Computed values

formula  symmetry  system  theory  remark  result
GaZn2Pt3  #164  -  r2SCAN meta-GGA  -  Ga NQCC (absolute value) 4.28 MHz; highest Ga NQR frequency 2.14 MHz
PdCo9Fe2  #156  +2% axial strain in the [0001] direction  r2SCAN meta-GGA  -  magnetic moment 1.8 μB/atom
Ag3Sc2  #139  -  SevenNet-0 (machine-learned potential)  -  E_f -0.3 eV atom⁻¹
LaBaNaBr6  #143  -  DFT (PBEsol)  -  volume per atom 30 Å3/atom
NbSb  #63  -  r2SCAN meta-GGA  -  orbital-resolved DOS at EF for Nb 4d (eV⁻¹ per Nb atom) 0.73; orbital-resolved DOS at EF for Sb 5s (eV⁻¹ per Sb atom) 0.015; orbital-resolved DOS at EF for Sb 5p (eV⁻¹ per Sb atom) 0.092
AlGa2P3  #6  silicon-for-aluminum substitution (site 1 of 2), 1/4 substitution  HSE06 hybrid DFT  -  substitutional energy 2.2 eV
amorphous Al3O3N  -  interstitial O  HSE06 hybrid DFT  this method missed its lab check in oxides; a learned potential made the glass; only 3 of 6 sites gave a value  standard deviation over sites of the vertical charge transition level above the VBM, charge +1 to 0 0.31 eV; standard deviation over sites of the vertical charge transition level above the VBM, charge 0 to +1 0.70 eV; standard deviation over sites of the vertical charge transition level above the VBM, charge -1 to -2 0.20 eV
Bi2Ge2Te5  R3m  holes  HSE06 with spin–orbit coupling  -  thermopower at 300 K for a doping level of 1e+18 cm⁻³ 51 uV/K; thermopower at 300 K for a doping level of 1e+19 cm⁻³ 61 uV/K; thermopower at 300 K for a doping level of 1e+20 cm⁻³ 37 uV/K